AMSET without the carriers' screening of phonons (r2SCAN's bands fitted to HSE06's, with spin-orbit coupling) gives AgZnGaS3 in I-42d, #122 (temperature: 600, bands: hse06, carriers: electrons, doping: 19) a mobility of electrons at 600 K by AMSET of 88 cm²/(V s), a mobility of electrons at 600 K by AMSET along the second-best axis of 87 cm²/(V s), a share of polar phonons in the pure crystal's scattering of electrons at 600 K of 95 %, a rate at which polar phonons scatter electrons in the pure crystal at 600 K of 87.0 per ps, a mobility with 10¹⁹ electrons per cm³ at 600 K by AMSET of 66 cm²/(V s) and a conductivity with 10¹⁹ electrons per cm³ at 600 K by AMSET of 106 S/cm.